AlMnTe (F-43m, No. 216) / LDA (remark: not the ground state) / density of states within about 0.2 eV of the Fermi level: 1.125 states/eV per atom / mean Fermi velocity: 3.162 10⁵ m/s / spin polarisation near the Fermi level: -56.38 % / largest spin moment on one atom: 3.399 μB
Mn4SiV3 (Pmmm, No. 47) / PBEsol / density of states within about 0.2 eV of the Fermi level: 0.693 states/eV per atom / spin polarisation near the Fermi level: -29.31 % / largest spin moment on one atom: 0.360 μB
Nb2Ni (P4/nmm, No. 129) / optB86b-vdW / density of states within about 0.2 eV of the Fermi level: 0.991 states/eV per atom
CoPd3Ni3 (R3m) / r²SCAN / density of states within about 0.2 eV of the Fermi level: 0.949 states/eV per atom / spin polarisation near the Fermi level: -67.06 % / largest spin moment on one atom: 2.086 μB
In2Sb2S3Te3 (P2/m) / rev-vdW-DF2 (remark: doubtful) / density of states within about 0.2 eV of the Fermi level: 0.243 states/eV per atom
CuH3K (P6_3/mmc, No. 194) / r²SCAN / density of states within about 0.2 eV of the Fermi level: 0.195 states/eV per atom / shear modulus (Hill average): 19.30 GPa / Young's modulus (Hill average): 47.82 GPa / elastic constant C11: 47.15 GPa / elastic constant C12: 15.34 GPa / elastic constant C13: 3.34 GPa
La3Pd2Sn4 (C2/m, No. 12), (010) surface plane, 9.4 Å thick / PBEsol / density of states within about 0.2 eV of the Fermi level: 0.704 states/eV per atom
Ag3BaSn (I4mm, No. 107) / mTASK / density of states within about 0.2 eV of the Fermi level: 0.345 states/eV per atom
Li4O4Ru (I4/m, No. 87) / PBEsol+SOC / density of states within about 0.2 eV of the Fermi level: 0.340 states/eV per atom / largest spin moment on one atom: 1.870 μB / largest orbital moment on one atom, in size: 0.012 μB
GeNbTi (I4/mmm, No. 139), constrained to the TiVGe lattice / r²SCAN+rVV10 / density of states within about 0.2 eV of the Fermi level: 0.435 states/eV per atom
Al5Co2Rh2Ru (Cm, No. 8), (010) surface plane, 8.2 Å thick / r²SCAN / density of states within about 0.2 eV of the Fermi level: 0.539 states/eV per atom
ordered In0.8Ga0.2As0.2Sb0.8 (R3m, No. 160) / HSE06 / density of states within about 0.2 eV of the Fermi level: 0.025 states/eV per atom